NaEuCu2F8 (space group I422) (at 300 K) was studied in r2SCAN, where its κ_lat (a axis) equals 2.0 W/(m K), its lattice thermal conductivity along [010] equals 2.0 W/(m K) and its κL along c equals 2.4 W/(m K).
Sr2Au4Ga3Sb (space group P-4m2) was studied in r2SCAN, where its interband contribution to ε2 at 3 eV equals 8.3 and its interband contribution to ε2 at 5 eV equals 6.1.
Within r2SCAN, Pd4AuBi (space group P4/mmm) is found to have a volumetric mass density of 13.66 g/cm^3, a ΔE vs. competing phases of -11 meV per atom, an E_coh per atom of 3.90 eV per atom and an electronic DOS g(EF) of 0.17 per eV per atom.
Within PBEsol, the neutral nitrogen vacancy (site 7 of 8) in ScIn6GaN8 (space group Pm) (32-atom supercell, referenced to the pure elements) is found to have a formation energy E_f of 2.1 eV.
Within r2SCAN, Zr2CoGa3 (space group Cm) is found to have a Ga 4p electron count per atom (filled states) of 2.4 and a centroid of the occupied Ga 4p PDOS (EF = 0) of -3.17 eV.
Within r2SCAN, Y2Ni3RhP4 (space group P-4m2) is found to have a 4d-projected local density of states at the Fermi level per eV per yttrium atom of 0.28, a 3d-projected local density of states at the Fermi level per eV per nickel atom of 0.42, a 4d-projected local density of states at the Fermi level per eV per rhodium atom of 0.80 and a 3p-projected local density of states at the Fermi level per eV per phosphorus atom of 0.20.
Ba2V2Se2OF2 (space group I4/mmm) was studied in LDA (VWN) (remark: not the ground state), where its magnetic moment per atom equals 0.4 Bohr magnetons per atom.
Within r2SCAN+rVV10, NiVO4(1 1 0) (space group C2/c) (d_slab = 13.6 Å) (remark: doubtful: it includes the strain energy of another functional's geometry) is found to have a surface energy per unit area of 0.9 J m⁻².
Within r2SCAN, Ag2HfTiO5 (space group I4/mmm) is found to have a magnetic moment per atom of 0.0 Bohr magnetons per atom.
Within r2SCAN+rVV10, Hg3Te2Br2 (space group I2_13) is found to have an elastic stiffness C11 of 26.4 GPa, an elastic stiffness C12 of 20.8 GPa and an elastic stiffness C44 of 9.9 GPa.
Within r2SCAN with HSE06 band edges, Nb3Sn on top of c-BN(110) (remark: this method failed its lab check) is found to have a Schottky barrier height for electrons of 2.93 eV and a Schottky barrier height for holes of 2.85 eV.
Within r2SCAN+rVV10, Ba4SnS5 (space group I4) is found to have a volume of 31 Å³ per atom.
NbNi (space group P2_1/m) (lattice fixed to that of MoNi) was studied in PBEsol, where its density of states within about 0.2 eV of the Fermi energy equals 0.989 states/eV per atom, its Fermi-surface average of vF equals 3.277 10⁵ m/s, its unscreened plasma energy averaged over polarisation directions equals 5.895 eV and its orientationally averaged ρλ figure of merit equals 6.282 10⁻¹⁶ Ω m².
YCo9Al2 (space group P4/mbm) was studied in r2SCAN, where its 4d-projected local density of states at the Fermi level per eV per yttrium atom equals 0.42, its 3d-projected local density of states at the Fermi level per eV per cobalt atom equals 1.07 and its 3p-projected local density of states at the Fermi level per eV per aluminum atom equals 0.27.
Within r2SCAN, InAlS2 (space group C2/c) is found to have a frequency of the lowest Γ-point optical mode (negative values denote imaginary frequencies) of 34.00 cm⁻¹.
Within LDA, HfGe2 (space group Cmcm) (+1.5% (001) biaxial strain) is found to have a density of states within about 0.2 eV of the Fermi energy of 0.294 states/eV per atom.
Within HSE06 with spin–orbit coupling, electrons in BaIn2Se2S2 (space group Cccm) is found to have a Seebeck coefficient S at room temperature and doping concentration 1e+18 cm⁻³ of -338 μV/K, a Seebeck coefficient S at room temperature and doping concentration 1e+19 cm⁻³ of -158 μV/K and a Seebeck coefficient S at room temperature and doping concentration 1e+20 cm⁻³ of -91 μV/K.
Sb (space group I4/mmm) was studied in LDA (VWN), where its density of states within about 0.2 eV of the Fermi energy equals 0.679 states/eV per atom and its Fermi-surface average of vF equals 13.63 10⁵ m/s.
ZnInF5 (space group C2/c) was studied in r2SCAN, where its bulk modulus divided by modulus of rigidity equals 2.89, its longitudinal elastic wave velocity (vl) equals 5.49 km s⁻¹, its shear wave velocity equals 2.67 km s⁻¹, its mean sound speed equals 3.00 km s⁻¹, its characteristic Debye temperature Θ equals 375 K and its minimum phonon thermal conductivity equals 1.1 W/(m K).
Within r2SCAN+rVV10 with HSE06 band edges, Pm-3m Ni3Si(100) on C2/c Y2SiO5(20-1) (remark: this method failed a lab check: a barrier's change between two metals on one substrate) is found to have a Schottky barrier height for electrons of 2.74 eV and a Schottky barrier height for holes of 3.82 eV.
Within PET-OMAD-S (machine-learned potential), Ba2SrCaS4 (space group P2/m) (+2.25% uniaxial strain along [100]) (remark: without LO-TO splitting) is found to have a highest-frequency Γ mode without LO–TO splitting of 243 cm⁻¹.
Within r2SCAN, Sc2NiSi (space group Amm2) is found to have a ħω_p (intraband, unscreened) of 3.37 eV, a minimum unscreened plasma energy over polarizations of 1.39 eV, a ħω of the lowest plasmon of 15.04 eV, a localized surface plasmon resonance quality factor −ε1/ε2 at 633 nm of 0.17, an αs (opaque sample) of 43 % and a luminous transmittance of a 10 nm thick film of 29 %.
Ca4N2S (space group Pnma) was studied in r2SCAN+rVV10, where its volumetric mass density equals 2.85 g/cm^3, its ΔE vs. competing phases equals -44 meV per atom and its E_coh per atom equals 4.55 eV per atom.
Negative charge carriers (e⁻) in Se2S (space group C2) was studied in HSE06 with spin–orbit coupling, where its Seebeck coefficient S at T = 900 K and doping concentration 1e+18 cm⁻³ equals -702 μV/K, its Seebeck coefficient S at T = 900 K and doping concentration 1e+19 cm⁻³ equals -504 μV/K, its Seebeck coefficient S at T = 900 K and doping concentration 1e+20 cm⁻³ equals -313 μV/K and its Seebeck coefficient S at T = 900 K and doping concentration 1e+21 cm⁻³ equals -159 μV/K.
Within r2SCAN+U, AgCuNiF6 (space group P-31c) is found to have a Cu–F nearest-neighbor distance of 1.93 Å, a Ni–F nearest-neighbor distance of 2.01 Å and an Ag–F nearest-neighbor distance of 2.34 Å.
Y2RhSi2 (space group C2/m) was studied in r2SCAN, where its 1D u_rms(Y) at 298 K equals 0.072 Å, its 1D u_rms(Rh) at 298 K equals 0.069 Å and its 1D u_rms(Si) at 298 K equals 0.076 Å.
Within r2SCAN, Gd2Tl(0001) (space group P6_3/mmc) (terminated by half a layer of Gd, with GdTl beneath) is found to have a work function Φ of 2.9 eV.
P on Ge's site in Ca3Ge4 (space group P63/m) (site 2d at 2/3 1/3 0.25) was studied in r2SCAN with HSE06 band edges, where its no. of unpaired electrons for defect charge +1 equals 0.00 and its no. of unpaired electrons for defect charge 0 equals 1.
Within r2SCAN+rVV10 with HSE06 band edges, VH2(111)/Ag2SeO4(001) (remark: this method failed a lab check: a barrier's change between two metals on one substrate) is found to have a Schottky barrier height for electrons of 0.15 eV and a Schottky barrier height for holes of 1.88 eV.
Within r2SCAN+rVV10 with HSE06 band edges, CuInSe2(103) with a RuP2(010) overlayer is found to have a valence band discontinuity ΔEv (positive if higher in the film) of -0.367 eV and a conduction band discontinuity ΔEc (positive if higher in the film) of -0.0631 eV.
Within r2SCAN, Sr2PdCu4Ga3 (space group P-4m2) is found to have a Drude plasma frequency of 5.08 eV, an rms band velocity at the Fermi level of 6.50 ×10⁵ m/s, a ρλ of 12.8 ×10⁻¹⁶ Ω m², a plasma frequency along the direction where it is lowest of 3.93 eV, a maximum plasma frequency of 5.57 eV and a ρλ along the most favorable axis of 10.5 ×10⁻¹⁶ Ω m².
VPdPt (space group Imm2) was studied in r2SCAN (remark: With all its spins parallel, the crystal lies 73 meV per spin above this order in r2SCAN, which is far less than in the model. So its spins don't follow the model, and none of these values can be relied on), where its TCW equals -639 K.